Computed values

DFT (r2SCAN) predicts that orthorhombic CuLa3Ge2 (Pnma, #62) has an average Bader charge of La of 1.27 e, an average Bader charge of Cu of -0.59 e and an average Bader charge of Ge of -1.61 e.
DFT (r2SCAN) predicts that the (101) surface of tetragonal Au2YSi2 (I4/mmm, #139) (terminated by a half layer of Y, with Au beneath) has a mean in-plane tensile surface stress of 0.6 N/m.
r2SCANh gives hexagonal W3BeO7 (P63, #173) a calculated band gap of 1.48 eV.
r2SCAN+U predicts that trigonal CrBaAsO6 (P312, #149) (evaluated at temperature T = 300 K) has a cubic force at classical thermal amplitudes (% of harmonic) of 13, a percentage contribution of four-phonon processes to the scattering of heat-carrying phonons of 6 and a percentage contribution of tunneling to thermal conductivity of 6.
DFT (r2SCAN) gives orthorhombic ordered Ba0.5Sr0.5Ag2 (Immm, #71) an unscreened intraband plasma energy of 4.24 eV, a minimum principal-axis bare plasma energy ħω_p,min of 3.51 eV, a ħω of the lowest plasmon of 7.88 eV, a −ε′/ε″ (633 nm) of 0.63, a solar absorptance of an opaque sample of 39 % and a visible light transmission (VLT) through a 10 nm film of 40 %.
TM gives cubic AgNi3N (Pm-3m, #221) a V/N of 10.8 Å³ per atom.
MACE-MPA-0+D3(BJ) (machine-learned potential) predicts that MgSiPAs (I212121) has a V/N of 21.7 Å³ per atom.
mBJ gives rhombohedral Sc2MgSiSe6 (R-3, #148) a hole conductivity effective mass (directional harmonic mean) of 0.335 mₑ.